Simulation summary

| Compound | Space group | Theory | Relative energy vs. the Cmcm polymorph [meV/atom] |
|---|---|---|---|
| wolframite-type magnesium molybdate | P2/c | rVV10 | -3.65 |